| Formula | Symmetry | Case | Functional | Remark | Result |
|---|---|---|---|---|---|
| MgNb2O6 | No. 136 | free carriers (electrons) | HSE06 + spin-orbit coupling | - | Seebeck coefficient at 600 K and a carrier concentration of 1e+18 cm⁻³ -728 μV K⁻¹; Seebeck coefficient at 600 K and a carrier concentration of 1e+19 cm⁻³ -529 μV K⁻¹; Seebeck coefficient at 600 K and a carrier concentration of 1e+20 cm⁻³ -331 μV K⁻¹; Seebeck coefficient at 600 K and a carrier concentration of 1e+21 cm⁻³ -136 μV K⁻¹ |
| HfCuZn | No. 71 | - | PBEsol | without LO-TO splitting | top zone-centre optical mode 233 1/cm |